First-principles data

Calculations on Fe3Ge2O8 (space group P21/c) with r²SCAN+U yield a vib. free energy (50 K) of 71 meV/atom, a vib. free energy (100 K) of 70 meV/atom, a vib. free energy (200 K) of 63 meV/atom, a vib. free energy (298 K) of 48 meV/atom, a vib. free energy (600 K) of -32 meV/atom and a vib. free energy (1000 K) of -192 meV/atom.
Calculations on YCr(BO3)2 (space group R-3) with r²SCAN+U yield a vib. free energy (50 K) of 100 meV/atom, a vib. free energy (100 K) of 99 meV/atom, a vib. free energy (200 K) of 94 meV/atom, a vib. free energy (298 K) of 82 meV/atom, a vib. free energy (600 K) of 17 meV/atom and a vib. free energy (1000 K) of -120 meV/atom.
Calculations on EuCuP (space group P6_3/mmc) with r2SCAN yield a vib. free energy (50 K) of 30 meV/atom, a vib. free energy (100 K) of 26 meV/atom, a vib. free energy (200 K) of 6 meV/atom, a vib. free energy (298 K) of -25 meV/atom, a vib. free energy (600 K) of -163 meV/atom and a vib. free energy (1000 K) of -404 meV/atom.
With r²SCAN+rVV10, we obtain for HgP2 (space group R3m) a vib. free energy (50 K) of 35 meV/atom, a vib. free energy (100 K) of 27 meV/atom, a vib. free energy (200 K) of 1 meV/atom, a vib. free energy (298 K) of -36 meV/atom, a vib. free energy (600 K) of -188 meV/atom and a vib. free energy (1000 K) of -447 meV/atom.
With r²SCAN+rVV10, we obtain for SbAsTe3 (space group C2/m) a vib. free energy (50 K) of 17 meV/atom, a vib. free energy (100 K) of 8 meV/atom, a vib. free energy (200 K) of -23 meV/atom, a vib. free energy (298 K) of -66 meV/atom, a vib. free energy (600 K) of -243 meV/atom and a vib. free energy (1000 K) of -537 meV/atom.
With r²SCAN+rVV10, we obtain for NaI (space group Fm-3m) a vib. free energy (50 K) of 16 meV/atom, a vib. free energy (100 K) of 8 meV/atom, a vib. free energy (200 K) of -24 meV/atom, a vib. free energy (298 K) of -67 meV/atom, a vib. free energy (600 K) of -245 meV/atom and a vib. free energy (1000 K) of -541 meV/atom.
With r2SCAN, we obtain for GdScO3 (space group R-3) a vib. free energy (50 K) of 59 meV/atom, a vib. free energy (100 K) of 58 meV/atom, a vib. free energy (200 K) of 48 meV/atom, a vib. free energy (298 K) of 31 meV/atom, a vib. free energy (600 K) of -60 meV/atom and a vib. free energy (1000 K) of -237 meV/atom.
Calculations on Ag2CuP2O7 (space group C2/c) with r2SCAN yield a vib. free energy (50 K) of 79 meV/atom, a vib. free energy (100 K) of 76 meV/atom, a vib. free energy (200 K) of 63 meV/atom, a vib. free energy (298 K) of 43 meV/atom, a vib. free energy (600 K) of -52 meV/atom and a vib. free energy (1000 K) of -230 meV/atom.
Calculations on Ag3Cr(NH3)6(CN)6·2H2O (space group P-1) with r²SCAN+rVV10 yield a vib. free energy (50 K) of 199 meV/atom, a vib. free energy (100 K) of 197 meV/atom, a vib. free energy (200 K) of 188 meV/atom, a vib. free energy (298 K) of 173 meV/atom, a vib. free energy (600 K) of 103 meV/atom and a vib. free energy (1000 K) of -31 meV/atom.
With r²SCAN+rVV10, we obtain for CaNb2F12 (space group C2) a vib. free energy (50 K) of 54 meV/atom, a vib. free energy (100 K) of 51 meV/atom, a vib. free energy (200 K) of 36 meV/atom, a vib. free energy (298 K) of 12 meV/atom, a vib. free energy (600 K) of -98 meV/atom and a vib. free energy (1000 K) of -300 meV/atom.
Calculations on SnIrSe (space group P2_1/c) with r2SCAN yield a vib. free energy (50 K) of 30 meV/atom, a vib. free energy (100 K) of 26 meV/atom, a vib. free energy (200 K) of 8 meV/atom, a vib. free energy (298 K) of -22 meV/atom, a vib. free energy (600 K) of -156 meV/atom and a vib. free energy (1000 K) of -394 meV/atom.
With r2SCAN, we obtain for Zr5AgSb3 (space group P6_3/mcm) a vib. free energy (50 K) of 26 meV/atom, a vib. free energy (100 K) of 22 meV/atom, a vib. free energy (200 K) of 1 meV/atom, a vib. free energy (298 K) of -31 meV/atom, a vib. free energy (600 K) of -174 meV/atom and a vib. free energy (1000 K) of -423 meV/atom.
Calculations on La2(HPO3)3·2H2O (space group P-1) with r2SCAN yield a vib. free energy (50 K) of 144 meV/atom, a vib. free energy (100 K) of 143 meV/atom, a vib. free energy (200 K) of 134 meV/atom, a vib. free energy (298 K) of 120 meV/atom, a vib. free energy (600 K) of 49 meV/atom and a vib. free energy (1000 K) of -91 meV/atom.
Calculations on KFeBr3 (space group Pnma) with r²SCAN+U+rVV10 yield a vib. free energy (50 K) of 20 meV/atom, a vib. free energy (100 K) of 14 meV/atom, a vib. free energy (200 K) of -14 meV/atom, a vib. free energy (298 K) of -52 meV/atom, a vib. free energy (600 K) of -215 meV/atom and a vib. free energy (1000 K) of -492 meV/atom.
Calculations on Mn2(PO4)Cl (space group Pna21) with r²SCAN+U yield a vib. free energy (50 K) of 73 meV/atom, a vib. free energy (100 K) of 71 meV/atom, a vib. free energy (200 K) of 59 meV/atom, a vib. free energy (298 K) of 41 meV/atom, a vib. free energy (600 K) of -52 meV/atom and a vib. free energy (1000 K) of -228 meV/atom.
Calculations on K3Ta(O2)4 (space group I-42m) with r2SCAN yield a vib. free energy (50 K) of 59 meV/atom, a vib. free energy (100 K) of 56 meV/atom, a vib. free energy (200 K) of 41 meV/atom, a vib. free energy (298 K) of 18 meV/atom, a vib. free energy (600 K) of -89 meV/atom and a vib. free energy (1000 K) of -286 meV/atom.
With r2SCAN, we obtain for In2SnSiP4 (space group Fmm2) a vib. free energy (50 K) of 40 meV/atom, a vib. free energy (100 K) of 36 meV/atom, a vib. free energy (200 K) of 19 meV/atom, a vib. free energy (298 K) of -8 meV/atom, a vib. free energy (600 K) of -133 meV/atom and a vib. free energy (1000 K) of -356 meV/atom.
With r²SCAN+U, we obtain for β-NiC2O4 a vib. free energy (50 K) of 117 meV/atom, a vib. free energy (100 K) of 116 meV/atom, a vib. free energy (200 K) of 110 meV/atom, a vib. free energy (298 K) of 98 meV/atom, a vib. free energy (600 K) of 34 meV/atom and a vib. free energy (1000 K) of -98 meV/atom.
Calculations on Ba3NbF10 (space group Cmcm) with r2SCAN yield a vib. free energy (50 K) of 43 meV/atom, a vib. free energy (100 K) of 41 meV/atom, a vib. free energy (200 K) of 26 meV/atom, a vib. free energy (298 K) of 2 meV/atom, a vib. free energy (600 K) of -113 meV/atom and a vib. free energy (1000 K) of -323 meV/atom.
Calculations on Tb2Co2I (space group P6_3/mmc) with r2SCAN yield a vib. free energy (50 K) of 22 meV/atom, a vib. free energy (100 K) of 15 meV/atom, a vib. free energy (200 K) of -11 meV/atom, a vib. free energy (298 K) of -49 meV/atom, a vib. free energy (600 K) of -209 meV/atom and a vib. free energy (1000 K) of -481 meV/atom.
With r2SCAN, we obtain for BaHf(PO4)2 (space group P-3) a vib. free energy (50 K) of 85 meV/atom, a vib. free energy (100 K) of 83 meV/atom, a vib. free energy (200 K) of 72 meV/atom, a vib. free energy (298 K) of 54 meV/atom, a vib. free energy (600 K) of -32 meV/atom and a vib. free energy (1000 K) of -198 meV/atom.
With r2SCAN, we obtain for Gd2VO4(AsO4) (space group I-4m2) a vib. free energy (50 K) of 71 meV/atom, a vib. free energy (100 K) of 69 meV/atom, a vib. free energy (200 K) of 59 meV/atom, a vib. free energy (298 K) of 41 meV/atom, a vib. free energy (600 K) of -47 meV/atom and a vib. free energy (1000 K) of -219 meV/atom.
Calculations on Cs2Pd3Se4 (space group Fmmm) with r²SCAN+rVV10 yield a vib. free energy (50 K) of 22 meV/atom, a vib. free energy (100 K) of 16 meV/atom, a vib. free energy (200 K) of -11 meV/atom, a vib. free energy (298 K) of -50 meV/atom, a vib. free energy (600 K) of -211 meV/atom and a vib. free energy (1000 K) of -484 meV/atom.
With r²SCAN+rVV10, we obtain for In2SnTe (space group I-42d) a vib. free energy (50 K) of 18 meV/atom, a vib. free energy (100 K) of 10 meV/atom, a vib. free energy (200 K) of -21 meV/atom, a vib. free energy (298 K) of -64 meV/atom, a vib. free energy (600 K) of -239 meV/atom and a vib. free energy (1000 K) of -531 meV/atom.
Calculations on CrTiWO6 (space group P4_2nm) with r²SCAN+U yield a vib. free energy (50 K) of 74 meV/atom, a vib. free energy (100 K) of 73 meV/atom, a vib. free energy (200 K) of 66 meV/atom, a vib. free energy (298 K) of 53 meV/atom, a vib. free energy (600 K) of -22 meV/atom and a vib. free energy (1000 K) of -177 meV/atom.
Calculations on DyAs (space group Fm-3m) with r2SCAN yield a vib. free energy (50 K) of 25 meV/atom, a vib. free energy (100 K) of 20 meV/atom, a vib. free energy (200 K) of -3 meV/atom, a vib. free energy (298 K) of -36 meV/atom, a vib. free energy (600 K) of -184 meV/atom and a vib. free energy (1000 K) of -440 meV/atom.
Calculations on BaSrAg2P2 (space group P-3m1) with r²SCAN+rVV10 yield a vib. free energy (50 K) of 25 meV/atom, a vib. free energy (100 K) of 19 meV/atom, a vib. free energy (200 K) of -5 meV/atom, a vib. free energy (298 K) of -40 meV/atom, a vib. free energy (600 K) of -191 meV/atom and a vib. free energy (1000 K) of -452 meV/atom.
With r2SCAN, we obtain for GdPS (space group Pnma) a vib. free energy (50 K) of 39 meV/atom, a vib. free energy (100 K) of 36 meV/atom, a vib. free energy (200 K) of 20 meV/atom, a vib. free energy (298 K) of -5 meV/atom, a vib. free energy (600 K) of -125 meV/atom and a vib. free energy (1000 K) of -342 meV/atom.
With r2SCAN, we obtain for SnO(SO4) (space group C2/c) a vib. free energy (50 K) of 91 meV/atom, a vib. free energy (100 K) of 89 meV/atom, a vib. free energy (200 K) of 80 meV/atom, a vib. free energy (298 K) of 65 meV/atom, a vib. free energy (600 K) of -13 meV/atom and a vib. free energy (1000 K) of -167 meV/atom.
With r2SCAN, we obtain for Zr3Fe2Si3 (space group Cmcm) a vib. free energy (50 K) of 44 meV/atom, a vib. free energy (100 K) of 42 meV/atom, a vib. free energy (200 K) of 30 meV/atom, a vib. free energy (298 K) of 8 meV/atom, a vib. free energy (600 K) of -100 meV/atom and a vib. free energy (1000 K) of -301 meV/atom.
With r2SCAN, we obtain for ZnHfN2 (space group P3m1) a vib. free energy (50 K) of 62 meV/atom, a vib. free energy (100 K) of 60 meV/atom, a vib. free energy (200 K) of 49 meV/atom, a vib. free energy (298 K) of 30 meV/atom, a vib. free energy (600 K) of -65 meV/atom and a vib. free energy (1000 K) of -246 meV/atom.
With r2SCAN, we obtain for Rb2PtH6 (space group Fm-3m) a vib. free energy (50 K) of 143 meV/atom, a vib. free energy (100 K) of 140 meV/atom, a vib. free energy (200 K) of 127 meV/atom, a vib. free energy (298 K) of 108 meV/atom, a vib. free energy (600 K) of 27 meV/atom and a vib. free energy (1000 K) of -124 meV/atom.